Li2TeO4 (P-1) by DFT-r2SCAN → density 4.51 g/cm³, cohesive energy 4.07 eV/atom [experiment: Li2TeO4 (tetragonal, distorted inverse spinel, P4122): density 4.48 g/cm³ (measured density)]
ordered K0.5Na0.5NbO3 (R3) by DFT-r2SCAN → density 4.50 g/cm³, energy above competing phases 14 meV/atom, cohesive energy 5.93 eV/atom [experiment: K0.5Na0.5NbO3 (alloy, monoclinic perovskite): density 4.54 g/cm³ (ceramic, X-ray density, X-ray diffraction)]
NbB3C3 (Pm-3n) by DFT-PBE → density 5.06 g/cm³, energy above competing phases 1016 meV/atom, cohesive energy 6.35 eV/atom, states at Fermi level 0.58 per eV per atom
Sn2P2Se6 (P21/c) by r2SCAN+rVV10 → density 4.97 g/cm³, energy above competing phases 12 meV/atom, cohesive energy 3.32 eV/atom [experiment: density 5.056 g/cm³ (single crystal, calculated from X-ray cell)]
HgTi4TaF4 (Cm) by r2SCAN+rVV10 → density 7.23 g/cm³, cohesive energy 5.18 eV/atom, states at Fermi level 0.345 per eV per atom
NaW4O8 (I4/m) by DFT-r2SCAN → density 10.12 g/cm³, energy above competing phases 135 meV/atom, cohesive energy 6.25 eV/atom, states at Fermi level 0.20 per eV per atom
ZnBr2 (R-3m) by r2SCAN+rVV10 → density 4.99 g/cm³, energy above competing phases 42 meV/atom, cohesive energy 2.52 eV/atom [experiment: cohesive energy 162.6 kcal/mol, or 2.35 eV per atom (CdCl2 type); ZnBr2 (rhombic): density 4.201 g/cm³ (298 K)]
NaAlS2 (Cc) by r2SCAN+rVV10 → density 2.25 g/cm³, energy above competing phases -51 meV/atom, cohesive energy 4.18 eV/atom
Cs2Ag2CrSe4 (Ibam) by r2SCAN+rVV10 → density 5.49 g/cm³, energy above competing phases 40 meV/atom, cohesive energy 3.29 eV/atom
CoBe3Al2 (R-3m) by DFT-r2SCAN → density 3.78 g/cm³, energy above competing phases 16 meV/atom, cohesive energy 4.18 eV/atom, states at Fermi level 0.24 per eV per atom
ordered K0.5Na0.5N3 (P4/mcc) by DFT-PBEsol → density 2.12 g/cm³
NbRhSb (Pnma) by DFT-PBE → density 9.77 g/cm³, energy above competing phases 95 meV/atom, cohesive energy 5.46 eV/atom, states at Fermi level 0.72 per eV per atom
BaBeAsH (P4/nmm) by DFT-r2SCAN → density 4.77 g/cm³, cohesive energy 3.49 eV/atom
scheelite-type CaMoO4 by DFT-r2SCAN → density 4.27 g/cm³, cohesive energy 5.93 eV/atom [experiment: density 4.23 g/cm³ (powellite)]
Ti2SiN (P63/mmc) by DFT-r2SCAN → density 4.66 g/cm³, energy above competing phases 63 meV/atom, states at Fermi level 0.34 per eV per atom
RbAc2AgPo4 (Cmcm) by r2SCAN+rVV10 → density 7.55 g/cm³, energy above competing phases 45 meV/atom, cohesive energy 3.92 eV/atom
Na12O5Cl2 (I4/mmm) by r2SCAN+rVV10 → density 2.32 g/cm³, energy above competing phases 111 meV/atom, cohesive energy 3.04 eV/atom
RbTl4S3 (I422) by DFT-PBEsol → density 7.00 g/cm³
Li2Ni2TiO5 (C2/c) by r2SCAN+U → density 4.91 g/cm³, energy above competing phases 43 meV/atom
Ba2Pt2I (P63/mmc) by r2SCAN+rVV10 → density 7.95 g/cm³, energy above competing phases -10 meV/atom, cohesive energy 4.88 eV/atom, states at Fermi level 0.65 per eV per atom
Li3W2N4 (R-3m) by DFT-r2SCAN → density 8.98 g/cm³, cohesive energy 5.21 eV/atom, states at Fermi level 0.20 per eV per atom
HgIn2Se2 (P63/mmc) by r2SCAN+rVV10 → density 6.38 g/cm³, cohesive energy 2.76 eV/atom
BaPdCl4 (Pbcn) by r2SCAN+rVV10 → density 4.02 g/cm³, energy above competing phases 16 meV/atom, cohesive energy 3.84 eV/atom
Gd3Pd3Sb2As (P3m1) by DFT-r2SCAN → density 8.75 g/cm³, energy above competing phases 42 meV/atom, cohesive energy 4.77 eV/atom